Simulation summary

(11-20) Sr2NiCuP2 surface [#187], 7.9 Å thin film; PBEsol+DMFT; Sommerfeld constant: 23.592 mJ/(mol K²)